Simulation summary

| compound | symmetry | method | result |
|---|---|---|---|
| rhombohedral Ga₇N₂P₅ | R3m, rhombohedral | PET-OMat-S (machine-learned potential) | unit-cell volume (hexagonal axes, 42 atoms) 763.6 Å³; volume per atom 18.18 Å³ |
| cubic Mo₇SeF₄₈ | Im3̄m, cubic | HSE06+D3 | unit-cell volume 2038 Å³; number of formula units Z 2 |